Calculated properties

| crystal | symmetry | functional | unit cell volume [Å³] | number of atoms in the cell |
|---|---|---|---|---|
| trigonal CdPbSeTe | P3m1 | DFT-LDA | 248.5 | 8 |
| Na2Co2C2O7 | Cc | PBE+U | 676.0 | 52 |